First-principles data

trigonal Ga2 Mn2 Se5 in P-3m1 was studied in DFT-HSE06, where its theoretical electronic band gap of a single layer equals 0.95 eV.
Within DFT-HSE06, monoclinic C10H10CoN4O4 in P2_1/c is found to have a theoretical electronic band gap of a single layer of 4.55 eV.
Co(C2H8N2)(C2O4) in P-1 was studied in r²SCAN+rVV10, where its theoretical electronic band gap of a single layer equals 1.89 eV and its theoretical monolayer direct band gap equals 1.89 eV.
PuP2O6F2 in C2/m was studied in r²SCAN+rVV10, where its theoretical electronic band gap of a single layer equals 1.22 eV and its theoretical lowest spin-allowed direct gap of the isolated layer equals 1.37 eV.
Within DFT-HSE06, rhombohedral Br8 Cd3 Sn1 in R-3m is found to have a theoretical electronic band gap of a single layer of 3.13 eV.
Within DFT-HSE06, tetragonal Br1 N1 Pu1 in P4/nmm is found to have a theoretical electronic band gap of a single layer of 0.54 eV.
rhombohedral Cd3 Cl8 Ge1 in R-3m was studied in DFT-HSE06, where its theoretical electronic band gap of a single layer equals 4.22 eV.
Within DFT-HSE06, orthorhombic F7 Ni2 Tl3 in Cmmm is found to have a theoretical electronic band gap of a single layer of 4.59 eV.
triclinic C16H12MnN2O4 in P-1 was studied in DFT-HSE06, where its theoretical electronic band gap of a single layer equals 2.63 eV.